Simulation summary

MS0 run on Ni9InSn2 in No. 123 finished: M_tot per f.u. = 3.38 μB